DFT results

Crystal & Symmetry & System & Functional & Remark & Binding energy (positive if they attract) (C_Si(0) + N_i(+2) + h⁺ → C_Si–N_i(+3)) [eV] \\
\hline
4H-SiC & P6$_3$mc, #186 & C–N complex ($\mathrm{C_{Si}}$–$\mathrm{N_{i}}$) & HSE & the host may rearrange around C_Si–N_i(+3); C_Si–N_i can rearrange into a lower defect; N_i can rearrange into a lower defect & 3.60 \\